Calculated properties

compound; space group; system; method; remark; result
dirubidium monofluorophosphate (Rb₂PO₃F); Pnma, #62; -; r2SCAN; -; "Rb 4p orbital occupancy per atom 6.0; occupied Rb 4p band center relative to the valence band maximum -8.81 eV; P 3p orbital occupancy per atom 1.1; occupied P 3p band center relative to the valence band maximum -4.46 eV; O 2p orbital occupancy per atom 5.1; occupied O 2p band center relative to the valence band maximum -2.08 eV"
Na₅SnAs₃; P2₁/c, #14; -; r2SCAN; -; "avg. Bader charge (Na) 0.81 e; avg. Bader charge (Sn) 0.64 e; avg. Bader charge (As) -1.57 e"
Ta3SiC; Cmcm; -; r2SCAN; -; "orientation-averaged linear CTE (1000 K) 6.7 ppm/°C; orientation-averaged linear CTE (1300 K) 6.8 ppm/°C"
Ge₃SiO₈; P3₂21, #154; hole carriers; HSE06 + SOC; The holes are so heavy that they may hop rather than move in bands, which the calculation assumes; "Seebeck coefficient S at T = 600 K and doping concentration 1e+18 cm⁻³ 856 μV/K; Seebeck coefficient S at T = 600 K and doping concentration 1e+19 cm⁻³ 658 μV/K; Seebeck coefficient S at T = 600 K and doping concentration 1e+20 cm⁻³ 460 μV/K; Seebeck coefficient S at T = 600 K and doping concentration 1e+21 cm⁻³ 262 μV/K"